Calculated properties

AsPSr₂Zn in Cmc2₁, No. 36, (010) surface, terminated by Sr over P by r2SCAN+rVV10 -> Δz of surface Sr (positive away from the slab center) -0.20 Å